Simulation summary

Calculations on GaAlN2 [P3m1] with PET-MAD-S 1.6 (machine-learned potential) yield a cell volume V of 43.61 Å³ and a number of formula units Z of 1. With r2SCAN, we obtain for La5Pb3S [P6_3/mcm] a conventional cell volume of 579.2 Å³, a number of atoms in the cell of 18 and a volume per atom of 32.18 Å³. Calculations on Mg2GeSiN4 [I-42m] with PBEsol yield a cell volume V of 177.3 Å³ and a number of formula units Z of 2. Calculations on σ-Ni2P2O7 with r²SCAN+U+rVV10 yield a volume of the conventional unit cell (22 atoms) of 226.4 Å³. Calculations on face-centered cubic Au with PBEsol yield a cell volume (4 atoms) of 68.07 Å³. Calculations on Sc6SbSe5 [C2/m] with r2SCAN yield a volume of the conventional unit cell (Z = 2) of 509.0 Å³ and a volume per atom of 21.21 Å³. With RPBE, we obtain for Ga2PAs [R3m] a unit cell volume (hexagonal axes, 24 atoms) of 564.0 Å³. Calculations on Mg19Zn8N18 [I4/mmm] with r2SCAN yield a unit-cell volume of 1438 Å³, a number of formula units Z of 2 and a volume per atom of 15.98 Å³. Calculations on Sc4InGaN6 [C2/m] with PBEsol yield a cell volume V (Z = 2) of 268.1 Å³. With PET-OMat-S (machine-learned potential), we obtain for HfZrC2 [R-3m] a unit cell volume (hexagonal axes) of 153.5 Å³ and a number of atoms in the cell of 12. With PET-MAD-S 1.6 (machine-learned potential), we obtain for TaTiW4 [C2/m] a unit cell volume of 195.8 Å³ and a number of atoms in the cell of 12. Calculations on AgGe4Te5 [I4/mmm] with r²SCAN+rVV10 yield a unit cell volume (Z = 2) of 511.2 Å³. With PET-OMAD-S (machine-learned potential), we obtain for BaMg2Si2O7 [C2/c] a conventional cell volume of 1260 Å³ and a number of atoms in the cell of 96. Calculations on Ti2Mo2Pt [I4/mmm] with PBEsol yield a unit-cell volume of 152.7 Å³ and a number of atoms in the cell of 10. Calculations on Be3Ga2B2S9 [P1] with r2SCAN yield a unit cell volume (Z = 3) of 797.3 Å³ and a volume per atom of 16.61 Å³. With PBE, we obtain for Mo3TlTe3 [P6_3/m] a cell volume of 386.1 Å³, a number of formula units Z of 2 and a volume per atom of 27.58 Å³.